alpha-vanadium pentoxide (Pmmn, no. 59); r2SCAN+rVV10; conventional cell volume: 172.6 Å³; number of formula units Z: 2
WHfO<sub>4</sub> (Cmmm, no. 65); PET-OMAD-S (machine-learned potential); unit cell volume: 141.8 Å³; number of formula units Z: 2